BEEF-vdW gives body-centered cubic tantalum metal (-1% uniaxial strain along [001]) a theoretical E_g of 0.00 eV. Experimentally, unstrained Ta (Im-3m) has a band gap of 0 eV (a metal, no gap).
HSE06 gives a (010) film of silver aluminum fluoride Ag2AlF5 (about 14 Å thick (on the ordered crystal's own axes)) a CBM depth below vacuum of 5.28 eV.
r2SCAN gives La5YSn3 intermetallic [#193] a principal component of the electric field gradient at the yttrium site of -1.34 ×10²¹ V/m², an Y quadrupolar asymmetry parameter η_Q of 0.00, a principal component of the electric field gradient at the tin site of -3.58 ×10²¹ V/m² and a Sn quadrupolar asymmetry parameter η_Q of 0.15.
r²SCAN with spin–orbit coupling gives holes in Ba2NCl [R-3m] (remark: The undoped crystal's own electrons and holes change the coefficient by 10 μV/K or more up to 10¹⁸ per cm³ at 900 K, and the second set's often at heavier doping and lower temperature too. Those values hang on the gap, and on giving electrons and holes the same relaxation time. r2SCAN usually makes a gap too narrow. HSE06 gives these bands a gap of 1.88 eV) a thermopower S with 1e+18 carriers/cm³ at 900 K of 267 uV/K, a thermopower S with 1e+19 carriers/cm³ at 900 K of 616 uV/K, a thermopower S with 1e+20 carriers/cm³ at 900 K of 428 uV/K and a thermopower S with 1e+21 carriers/cm³ at 900 K of 232 uV/K.
AM05+U predicts that Cu3CdZn2O6 [P3m1] (remark: doubtful) has a magnetic moment of 0.24 Bohr magnetons per atom.
r2SCAN gives TlSbF4 [#14] a splitting of the top two valence bands of 0.14 eV.
r2SCAN predicts that Ti4SbN2S [#187] has a modulus of rigidity of 89.4 GPa, an elastic modulus (E) of 229 GPa, a Poisson's ratio (μ) of 0.28, a density of 5.82 g/cm³, a bulk modulus of 172 GPa and an A^U of 0.28.
r²SCAN+rVV10 with HSE06 band edges gives the tetragonal zirconia(001)/tetragonal barium titanate (100) interface a valence band lineup (film measured from the substrate) of -0.991 eV and a conduction band lineup (film measured from the substrate) of 1.42 eV.
HSE06 with spin–orbit coupling predicts that electrons in L-antimony(III) oxyfluoride [#62] has a thermopower S with 1e+18 carriers/cm³ at 900 K of -700 uV/K, a thermopower S with 1e+19 carriers/cm³ at 900 K of -502 uV/K, a thermopower S with 1e+20 carriers/cm³ at 900 K of -307 uV/K and a thermopower S with 1e+21 carriers/cm³ at 900 K of -140 uV/K.
AM05 predicts that Mg2TiAl intermetallic [#123] has an E_form of -0.05 eV per atom.
r²SCAN shifted to the HSE06 gap predicts that the strontium manganese phosphide SrMn2P2 [#139] has a refractive index in the long-wavelength limit of 3.40, an electronic part of the relative permittivity (ε_el) of 11.6, a n(589 nm) of 3.64, an optical birefringence (λ → ∞) of 0.061, a refractive-index anisotropy at 589 nm of 0.015 and a direct absorption onset at α = 1 μm⁻¹ of 1.32 eV.
r2SCAN gives Co2PtGa3 [P4/mmm] an average DOS within approximately ±0.4 eV of the Fermi level of 0.361 states/eV per atom.
r2SCAN predicts that Pt3AuBe2 intermetallic [#123] has a real part of the relative permittivity at 633 nm of -9.7 and an imaginary part of the dielectric function at 633 nm of 20.
r2SCAN gives KVO2F2 [P21/m] an absolute value of the nuclear quadrupole coupling constant of vanadium of 4.72 MHz and a highest V NQR frequency of 0.927 MHz.
r²SCAN+rVV10 predicts that BaBiSe3 [C2/m] has an average QTAIM charge of Ba of 1.49 e, an average QTAIM charge of Bi of 1.11 e and an average QTAIM charge of Se of -0.87 e.
SevenNet-l3i5 (machine-learned potential) predicts that CrInTe4 [P2/m] (-1.5% uniaxial strain along [010]) has a mean atomic volume of 29.5 Å3/atom.